Simulation summary

compound & symmetry & case & method & frequency below which heat is carried in 100 nm grains (50%) [cm-1] & frequency below which heat is carried in 100 nm grains (90%) [cm-1] \\
\hline
Ca2CuRh3O8 & Cm & at 300 K & r²SCAN & 78 & 220 \\
ordered CdSe$_{0.75}$S$_{0.25}$ & #31 & at 300 K & r2SCAN+rVV10 & 34 & 96 \\
In$_{2}$S$_{8}$Zn$_{5}$ & #119 & at 300 K & r²SCAN & 52 & 91 \\
LaScSe$_{3}$ & #62 & at 300 K & r2SCAN+rVV10 & 66 & 160 \\
FeLaO$_{6}$SnSr & #7 & at 300 K & r2SCAN+U & 65 & 253 \\
Al$_{2}$CrS$_{4}$ & #82 & at 600 K & r²SCAN & 63 & 160 \\
SrCaMgSbP & Cmc21 & at 300 K & r2SCAN+rVV10 & 57 & 170 \\
CoS (cobalt monosulfide) & #12 & at 300 K & r2SCAN+rVV10 & 69 & 129 \\
cubic yttrium oxide fluoride & #216 & at 600 K & r²SCAN & 140 & 331 \\
AuSO$_{4}$ (gold(II) sulfate) & #2 & at 300 K & r2SCAN+rVV10 & 50 & 242 \\
SrPtTeO6 & P312 & at 600 K & r²SCAN & 79 & 210 \\
Cs$_{2}$U$_{2}$O$_{7}$ (caesium diuranate) & #12 & at 300 K & r²SCAN & 108 & 538 \\
InPSZn & #160 & at 600 K & r²SCAN & 56 & 101 \\
double perovskite InO$_{6}$Sr$_{2}$Ta & - & at 600 K & r²SCAN & 70 & 367 \\
InMoO$_{4}$Zn & #74 & at 600 K & r2SCAN+U & 74 & 180 \\
BaAl2Te2Se2 & Cccm & at 300 K & r2SCAN+rVV10 & 45 & 318 \\
Ba$_{2}$Sn & #62 & at 600 K & r²SCAN & 28 & 80 \\
AlN (aluminium nitride) & #160 & at 600 K & r²SCAN & 273 & 478 \\
B$_{2}$Ba$_{2}$FeO$_{6}$ & #2 & at 600 K & r2SCAN+U & 61 & 334 \\
AsPO5 & P212121 & at 600 K & r²SCAN & 103 & 283 \\
Hg$_{2}$WO$_{4}$ (mercury(I) tungstate) & #15 & at 300 K & r2SCAN+rVV10 & 39 & 296 \\
Ca2(O2)F2 & C2/m & at 300 K & r²SCAN & 143 & 268 \\
AlMgRhZr & #216 & at 300 K & r²SCAN & 86 & 195 \\
MnV3O8 & Cm & at 600 K & r2SCAN+U & 79 & 327 \\